Simulation summary

Crystal  Symmetry  Method  Result
Sr3BO5  I4/mcm  DFT (r2SCAN)  conventional cell volume 473.4 Å³; number of formula units Z 4
BaLa3O3  C2  DFT (r2SCAN)  conventional cell volume (84 atoms) 2118 Å³
Ni3MnO6  Cmmm  r2SCAN+U  conventional cell volume (20 atoms) 190.4 Å³
RbClF  I4/mmm  BLYP  conventional cell volume 329.0 Å³; number of formula units Z 4